Computed values

Within r2SCAN+rVV10, HgZn3Se2Te2 (space group R3m) is found to have an energy of formation of -0.5 eV per atom.
Within r2SCAN, TaNi7 (space group P-6m2) is found to have an energy of formation of -0.1 eV per atom.
Within r2SCAN, Yb(HF)(BF4)2F (space group P2_1/m) is found to have an energy of formation of -3.2 eV per atom.
Within OFR2, IrSiGe (space group Pmn2_1) is found to have an energy of formation of -0.3 eV per atom.
Within r2SCAN+rVV10, Cd3Te2Se (space group Cc) is found to have an energy of formation of -0.6 eV per atom.
Within r2SCAN, GaGeSb2 (space group R-3m) is found to have an energy of formation of 0.1 eV per atom.
Within r2SCAN, AgTaO3 (space group R-3c) is found to have an energy of formation of -2.2 eV per atom.
CaRhGa (space group Pnma) was studied in r2SCAN, where its energy of formation equals -0.7 eV per atom.
CrFeAs (space group P-62m) was studied in r2SCAN, where its energy of formation equals -0.1 eV per atom.
PtSe (space group P42/m) was studied in r2SCAN, where its energy of formation equals -0.4 eV per atom.
Sr2MgAl (space group P4mm) was studied in HSE06, where its energy of formation equals 0.0 eV per atom.
Co4P4SeS3 (space group R3) was studied in LDA (remark: doubtful: it includes the strain energy of another functional's geometry), where its energy of formation equals -0.7 eV per atom.
Sc5IrAu4 (space group P4/mmm) was studied in r2SCAN, where its energy of formation equals -0.9 eV per atom.
Within r2SCAN, Cu2MgGeTeSe3 (space group Cm) is found to have an energy of formation of -0.5 eV per atom.
Within r2SCAN, Mg2CoPd9 (space group P4/mmm) is found to have an energy of formation of -0.3 eV per atom.
PbHg2CdF8 (space group I-4m2) was studied in r2SCAN, where its energy of formation equals -2.1 eV per atom.
Within r2SCAN, In4PAs2Sb (space group I-4) is found to have an energy of formation of -0.3 eV per atom.
Within r2SCAN, NbW15Rh48 (space group Fmm2) is found to have an energy of formation of -0.3 eV per atom.
NaPu3S4 (space group Cmmm) was studied in r2SCAN, where its energy of formation equals -2.1 eV per atom.
Within r2SCAN+rVV10, LiClO4·3H2O (space group P6_3mc) is found to have an energy of formation of -0.9 eV per atom. Experiment gives it a formation enthalpy of -1298 kJ/mol for LiClO4(H2O)3 (298.15 K).
Within vdW-DF2, rock-salt RbCl is found to have an energy of formation of -2.2 eV per atom. When RbCl (Fm-3m) is measured, the formation enthalpy is -430.8 kJ/mol (298 K).
Within revPBE, marcasite-type CrSb2 is found to have an energy of formation of 0.0 eV per atom.
YTiInGa (space group F-43m) was studied in MACE-MPA-0 (machine-learned potential) (remark: not the ground state), where its energy of formation equals -0.3 eV per atom.
Within r2SCAN+rVV10, C7H6HgI2N2 (space group P2_1/c) is found to have an energy of formation of -0.1 eV per atom.